Computed values

Q: What does r2SCAN+rVV10 give for ordered BaPdGa0.5Al0.5 [Ibam, #72]?
A: The worst-axis ρ_0λ is 69.9 ×10⁻¹⁶ Ω m².